First-principles data

Mn2Fe3Al4 in P-3m1, no. 164 was studied in LDA, where its total magnetic moment equals 5.66 μB per formula unit.
Within PBE, HoScS2 in R-3m, no. 166 (remark: 4f moments left out) is found to have a total magnetic moment of 0.00 μB per formula unit.
Li2Ca2NdYF12 in P1 was studied in r2SCAN0 (remark: 4f moments left out), where its total magnetic moment equals 0.00 μB per formula unit.
FeTcF7 in Cm, no. 8 was studied in r2SCAN+U, where its total magnetic moment equals 2.00 μB per formula unit.
Within r2SCAN, TiVS2 in P-3m1, no. 164 is found to have a total magnetic moment of 0.00 μB per formula unit.
Within r2SCAN, AmHP4O12 in P-1, no. 2 is found to have a total magnetic moment of 6.00 μB per formula unit.
Within r2SCAN, PtSc16Si15O56 in R-3m, no. 166 is found to have a total magnetic moment of 0.00 μB per formula unit.
ZrNH in F-43m, no. 216 was studied in r2SCAN, where its total magnetic moment equals 0.00 μB per formula unit.
Within r2SCAN, Li3LaU2Se6 in C2/m, no. 12 is found to have a total magnetic moment of 6.0 μB per formula unit.
Within r2SCAN+rVV10, TlSbSe2 in P63mc, no. 186 is found to have a total magnetic moment of 0.00 μB per formula unit.
Within r2SCAN, La5Pd2Au in I4/mcm is found to have a total magnetic moment of 1.43 μB per formula unit.
Within r2SCAN, K2PtH2 in Fdd2, no. 43 is found to have a total magnetic moment of 0.00 μB per formula unit.
Mn2Au8Ga in C2/m, no. 12 was studied in r2SCAN, where its total magnetic moment equals 0.00 μB per formula unit.
Within r2SCAN+rVV10, K2SrCl4 in I-42d, no. 122 is found to have a total magnetic moment of 0.00 μB per formula unit.
Within r2SCAN+U+rVV10, VMoO3 in R3c is found to have a total magnetic moment of 0.00 μB per formula unit.
Within r2SCAN, GeSi3 in P-6m2, no. 187 is found to have a total magnetic moment of 0.00 μB per formula unit.
Within HSEsol, cubic calcium indium sulfide is found to have a total magnetic moment of 0.00 μB per formula unit.
Within r2SCAN, CaTbPd2P2 in P63/mmc, no. 194 (remark: 4f moments left out) is found to have a total magnetic moment of 0.00 μB per formula unit.
Within r2SCAN, EuNpO4(OH)·H2O in P-1, no. 2 is found to have a total magnetic moment of 6.00 μB per formula unit.
FePO4·H2O in C2/c, no. 15 was studied in r2SCAN+U, where its total magnetic moment equals 0.00 μB per formula unit.
Within r2SCANh, ZnSc2Se4 in Pnma, no. 62 is found to have a total magnetic moment of 0.00 μB per formula unit.
MnFe7 in Fm-3m, no. 225 was studied in r2SCAN+rVV10, where its total magnetic moment equals 23.32 μB per formula unit.
Within r2SCAN-L, CoNiCu in P3m1, no. 156 (remark: other calculations of this phase find no net moment) is found to have a total magnetic moment of 2.22 μB per formula unit.
Ca2MnBr6 in C2/m, no. 12 was studied in HSE12s (remark: other calculations of this phase find no net moment), where its total magnetic moment equals 5.00 μB per formula unit.
Rh4NiPt5 in P3m1 was studied in PBEsol (remark: another spin order may be lower), where its total magnetic moment equals 2.56 μB per formula unit.
Within r2SCAN, poyarkovite (Hg3OCl) is found to have a total magnetic moment of 0.00 μB per formula unit.
Within PBEsol+SOC, Ce2TiAlO6 in R-3 (remark: another spin order may be lower) is found to have a total magnetic moment of 2.92 μB per formula unit.
Within r2SCAN, Tc2Si in I4/mmm is found to have a total magnetic moment of 0.00 μB per formula unit.
Within r2SCAN, Pb3NiN2O in P4/mmm, no. 123 (remark: another spin order may be lower) is found to have a total magnetic moment of 1.37 μB per formula unit.
Li4RhTiO6 in C2, no. 5 was studied in r2SCAN, where its total magnetic moment equals 0.00 μB per formula unit.
Within r2SCAN, Hf4Sn2C3 in P-3m1, no. 164 is found to have a total magnetic moment of 0.00 μB per formula unit.
Co10TiAl in Imm2 was studied in BLYP (remark: doubtful; another spin order may be lower), where its total magnetic moment equals 11.72 μB per formula unit.